## Hf4ZrRh (P4/mmm)
r²SCAN results
formation energy from the elements: -0.29 eV atom⁻¹

## TaNi9Ga2 (P4/mmm)
r²SCAN results
bulk elastic modulus: 216 GPa

## WCu2Zn (P4/mmm)
HSE12 results
mean density of states in a window of roughly ±0.2 eV centred on EF: 0.279 states/eV per atom
GH: 77.35 GPa
polycrystalline Young's modulus (Hill): 201.1 GPa
single-crystal elastic constant C11: 336.1 GPa
single-crystal elastic constant C12: 81.90 GPa
single-crystal elastic constant C13: 124.9 GPa

## Ca2RhSnO6 (P21/c)
r2SCAN shifted to the HSE06 gap results
calculated optical absorption onset relative to Eg: 0.05 eV
absorption threshold for vertical transitions at α = 10 μm⁻¹: 1.81 eV
589 nm absorption coefficient due to k-conserving transitions: 44 per μm
maximum theoretical PV efficiency for a 0.5-micrometer-thick absorber (direct absorption only): 24.3 %

## Ba2Sr3InAl5 (P-6m2)
r²SCAN results
per-atom electron population of the occupied Al(3p) states: 2.6
occupied Al 3p band center relative to the Fermi level: -2.30 eV

## BaSrLaNbO6 (Cm)
HISS results
remark: doubtful
hole conductivity effective mass (directional harmonic mean): 2.620 mₑ

## perovskite YGaO3
r²SCAN results
formation energy from the elements: -2.99 eV atom⁻¹

## LuCoC2 (Amm2)
LDA results
mean density of states in a window of roughly ±0.2 eV centred on EF: 0.396 states/eV per atom

## WNi2Ru (P4/mmm)
r²SCAN results
bandgap calculated with spin–orbit coupling (SOC): 0.00 eV

## KTbS2 (R-3m), free holes
HSE06 results
peak thermoelectric power factor per relaxation time at 300 K: 11 ×10¹⁰ W/(m K² s)
peak thermoelectric power factor per relaxation time at 600 K: 26 ×10¹⁰ W/(m K² s)
peak thermoelectric power factor per relaxation time at 900 K: 46 ×10¹⁰ W/(m K² s)

## CoNi3Zn (P21/m)
r²SCAN results
cell volume per atom: 11.0 Å³ per atom

## MgNi2Al (P4/mmm), +2.25% uniaxial strain along [110], other dimensions held
HSE12s results
lowest ω_opt(Γ) (< 0 if imaginary): 151.3 1/cm

## MgTiPdAu (F-43m)
r²SCAN results
average net Bader charge per Mg atom: 1.60 e
average net Bader charge per Ti atom: 1.51 e
average net Bader charge per Pd atom: -1.35 e
average net Bader charge per Au atom: -1.76 e

## KAgZn2F6 (P4/mmm)
r²SCAN results
electron band mass: 0.54 mₑ

## Ta4Cr2Al3C3 (C2/c)
r²SCAN results
magnetic moment per atom: 0.00 Bohr magnetons per atom

## Li3La2PaSe6 (C2/m)
r2SCAN+rVV10 results
magnitude of the Pa spin magnetic moment with spin-orbit coupling: 0.97 μ_B

## BaPbSn2Se4 (P2/m)
r2SCAN shifted to the HSE06 gap+SOC results
calculated optical absorption onset relative to Eg: 0.01 eV
absorption threshold for vertical transitions at α = 10 μm⁻¹: 1.36 eV
589 nm absorption coefficient due to k-conserving transitions: 39 per μm
maximum theoretical PV efficiency for a 0.5-micrometer-thick absorber (direct absorption only): 5.2 %

## AlInGaBSb2As2 (Pm)
r²SCAN results
formation energy from the elements: -0.08 eV atom⁻¹

## Pt8InGa2 (C2/m)
r²SCAN results
ρλ product along the least favorable axis: 19.4 ×10⁻¹⁶ Ω m²

## SrMg2Sn2 (Cmme), aluminum-for-tin substitution (AlSn) (4-fold site), 1 out of 12
optB88-vdW results
mean density of states in a window of roughly ±0.4 eV centred on EF: 0.197 states/eV per atom

## HfZrO4 (Pc), Ta on Hf's site, an ordered alloy
PBE0 results
remark: some electrons of Ta_Hf(-3) may be the host's own; some electrons of Ta_Hf(-4) may be the host's own
transition level (-4/-3) above Ev: 5.83 eV

## TmMoO4 (C2/c)
r2SCAN+U results
Bader volume averaged over Tm sites: 11.6 Å^3
Bader volume averaged over Mo sites: 10.0 Å^3
Bader volume averaged over O sites: 12.2 Å^3

## LiCd2InS4 (I-42m)
r²SCAN results
electron DOS mass mde: 0.23 mₑ
300 K effective density of conduction-band states NC: 2.8e+18 per cm³
splitting between the lowest and second-lowest conduction bands: 1.79 eV
mh: 1.0 mₑ
density of states effective mass of holes: 2.3 mₑ
VB effective density of states at 300 K: 9e+19 per cm³

## Eu3Ga8 (Immm)
r²SCAN results
stiffness coefficient c11: 119 GPa
stiffness coefficient c12: 36.1 GPa
stiffness coefficient c13: 36.4 GPa
stiffness coefficient c22: 64.9 GPa
stiffness coefficient c23: 35.4 GPa
stiffness coefficient c33: 129 GPa

## LiAg4F7 (P1)
r2SCAN shifted to the HSE06 gap results
calculated optical absorption onset relative to Eg: 0.01 eV
absorption threshold for vertical transitions at α = 10 μm⁻¹: 1.82 eV
589 nm absorption coefficient due to k-conserving transitions: 34 per μm
maximum theoretical PV efficiency for a 0.5-micrometer-thick absorber (direct absorption only): 27.8 %

## Ba8PdPtAg2 (P2/m)
r²SCAN results
elastic shear modulus: 7.3 GPa
elastic modulus (E): 19.1 GPa
Poisson's ratio σ: 0.30
density ρ: 4.66 g/cm^3
inverse volume compressibility: 15.9 GPa

## FeAu3 (I4/mmm)
HSE06 results
lowest ω_opt(Γ) (< 0 if imaginary): 70.42 1/cm

## CoNi2Mn (R-3m)
PBEsol results
lowest ω_opt(Γ) (< 0 if imaginary): 117.2 1/cm

## HgGa4P4Se (R3m), (0001) surface plane, terminated by a half layer of Hg over P and, on the other side, terminated by a half layer of Hg over Se
r²SCAN results
average surface energy: 0.76 J m⁻²
half the trace of the mean surface stress tensor (tensile positive): 0.9 N/m

## 2H-WSe2 (P63/mmc), Re on W's site
HSE06 results
remark: the donor level of Re_W is probably too deep
defect magnetic moment μ in the q = +1 state: 0 μ_B
defect magnetic moment μ in the q = 0 state: 1 μ_B
defect magnetic moment μ in the q = -1 state: 0 μ_B

## Nb2Ti3Ir (R-3m)
SevenNet-0 (machine-learned potential) results
formation energy from the elements: -0.30 eV atom⁻¹

## Na2TiF6 (P-31m)
r2SCAN+D3(BJ)-ATM results
formation energy from the elements: -3.47 eV atom⁻¹